{"formula": "tetragonal magnesium aluminium oxide", "sg": "I-42m", "xc": "r2SCAN", "electronic contribution to the dielectric constant from r2SCAN": 2.64, "measured": "MgAl2O4 (Fd-3m): electronic permittivity = 2.95 (square of refractive index, labelled sodium D line)"}
{"formula": "hexagonal molybdenum sulfoselenide", "sg": "P-6m2", "case": "antisite Se on the Mo sublattice, position 1a, x/a = 0, y/b = 0, z/c = 0", "xc": "r2SCAN+rVV10 with HSE06 band edges", "remark": "further charges may be stable", "number of unpaired electrons in the 0 charge state": 0.00, "number of unpaired electrons in the -1 charge state": 1}